When tetragonal Mo5Si3 is calculated with r²SCAN, the formation energy per atom is -0.40 eV/atom. When Mo5Si3 (I4/mcm) is measured, the formation enthalpy is -0.36318 eV/atom.
We ran r²SCAN on Zr5Sc4 (R-3m) and found that its formation energy per atom is 0.02 eV/atom.
We ran PBEsol on SnHgCl6 (R-3) and found that its formation energy per atom is -0.82 eV/atom.
When Ti2ZrRh (P4/mmm) is calculated with MS2 (remark: doubtful: it includes the strain energy of another functional's geometry), the formation energy per atom is -0.40 eV/atom.
We ran r²SCAN on PdNi8Mo2 (C2/m) and found that its formation energy per atom is 0.04 eV/atom.
We ran r²SCAN+U on CdCo2F6 (P-31m) and found that its formation energy per atom is -2.39 eV/atom.
When Ir12Sc2P7 (P-6) is calculated with r²SCAN, the formation energy per atom is -0.68 eV/atom.
We ran r²SCAN on ZrMn4As2 (P42/mnm) and found that its formation energy per atom is -0.45 eV/atom.
We ran PBEsol on Sn2SbTeSe3 (C2) and found that its formation energy per atom is -0.26 eV/atom.
We ran r²SCAN on PbSr3Cl8 (I4/mmm) and found that its formation energy per atom is -2.48 eV/atom.
When Re2Si (C2/m) is calculated with r²SCAN, the formation energy per atom is -0.25 eV/atom.
We ran r²SCAN+rVV10+SOC on PtTeI2 (P2_1/m) and found that its formation energy per atom is -0.43 eV/atom.